DFT results

With r2SCAN meta-GGA, we obtain for Rh$_3$Nb$_2$Mg (P4/mmm) a formation enthalpy of -0.5 eV/atom.
With r2SCAN meta-GGA, we obtain for La$_5$Ge$_3$Se (P6$_3$/mcm) a formation enthalpy of -1.2 eV/atom.
With r2SCAN meta-GGA, we obtain for Cu$_2$IrNi$_6$ (C2/m) a formation enthalpy of 0.1 eV/atom.
Calculations on SnCu$_4$Sr$_2$Sb$_3$ (P$\bar{4}$m2) with r2SCAN meta-GGA yield a formation enthalpy of -0.5 eV/atom.